Task: estimate the r²SCAN result for ScGa5As [P4/mmm].
Answer: conventional cell volume (7 atoms) 129.2 Å³